| Crystal | Symmetry | Theory | Result |
|---|---|---|---|
| Sr5Ir3O12 | P-62m | DFT-r2SCAN | C11 193 GPa; C12 91.0 GPa; C13 65.6 GPa; C33 293 GPa; C44 58.1 GPa |
| LiGeSe2 | P-1 | DFT-r2SCAN | C45 1.5 GPa; C46 -3.7 GPa; C56 -0.1 GPa |